{"compound": "Y4Pt2O", "space_group": "P21/m", "method": "r²SCAN", "spectral position of the reflectivity minimum [nm]": 410, "dip reflectance [%]": 29}
{"compound": "Cu2BS3", "space_group": "Cc", "method": "r²SCAN", "spectral position of the reflectivity minimum [nm]": 660, "dip reflectance [%]": 6}
{"compound": "CaYPtAu", "space_group": "Amm2", "method": "r²SCAN", "spectral position of the reflectivity minimum [nm]": 600, "dip reflectance [%]": 40}
{"compound": "BaCuMgSe3", "space_group": "Cmcm", "method": "r²SCAN", "spectral position of the reflectivity minimum [nm]": 650, "dip reflectance [%]": 8}
{"compound": "MgTaN2", "space_group": "P4/mmm", "method": "r²SCAN", "spectral position of the reflectivity minimum [nm]": 470, "dip reflectance [%]": 8}
{"compound": "Ba2Sn3Sb", "space_group": "Fmmm", "method": "r²SCAN", "spectral position of the reflectivity minimum [nm]": 630, "dip reflectance [%]": 41}
{"compound": "SrYGa3", "space_group": "Cmcm", "method": "r²SCAN", "spectral position of the reflectivity minimum [nm]": 490, "dip reflectance [%]": 38}
{"compound": "NbGaAl2", "space_group": "I-4m2", "method": "r²SCAN", "spectral position of the reflectivity minimum [nm]": 520, "dip reflectance [%]": 50}
{"compound": "TiMnFeSn", "space_group": "F-43m", "method": "r²SCAN", "spectral position of the reflectivity minimum [nm]": 390, "dip reflectance [%]": 42}
{"compound": "LaSb", "space_group": "P4/mmm", "method": "r2SCAN+rVV10", "spectral position of the reflectivity minimum [nm]": 510, "dip reflectance [%]": 47}
{"compound": "ErCuIn", "space_group": "P-62m", "method": "r²SCAN", "spectral position of the reflectivity minimum [nm]": 400, "dip reflectance [%]": 46}
{"compound": "BaPdPtGa2", "space_group": "I-4m2", "method": "r²SCAN", "spectral position of the reflectivity minimum [nm]": 440, "dip reflectance [%]": 32}
{"compound": "Sc3Ga4", "space_group": "I4/mmm", "method": "r²SCAN", "spectral position of the reflectivity minimum [nm]": 520, "dip reflectance [%]": 44}
{"compound": "CaScNi2Ge2", "space_group": "P-3m1", "method": "r²SCAN", "spectral position of the reflectivity minimum [nm]": 480, "dip reflectance [%]": 35}
{"compound": "LaPtAs", "space_group": "P63/mmc", "method": "r²SCAN", "spectral position of the reflectivity minimum [nm]": 460, "dip reflectance [%]": 37}